Calculated properties

- tetragonal In2GaN3 [I-4m2, tetragonal]: PET-OMat-S (machine-learned potential) cell volume V (12 atoms) 174.6 Å³
- tetragonal Mn2Fe3Pd3Ni2 [P4mm, tetragonal]: r2SCAN (remark: not the ground state) cell volume V (10 atoms) 132.7 Å³
- BiAsS3 [Pnma]: r2SCAN+rVV10 cell volume V 469.6 Å³, number of formula units Z 4, volume per atom 23.48 Å³
- tetragonal SmMn4Ni6Ga2 [P4/nmm, tetragonal]: PBE cell volume V (Z = 2) 357.5 Å³